{"compound": "sarcopside-type trinickel bis(orthophosphate)", "method": "a test of r²SCAN+U's magnetic order (no splitting calculated)", "remark": "not an altermagnet", "average altermagnetic spin splitting (HSE06) [eV]": 0.000}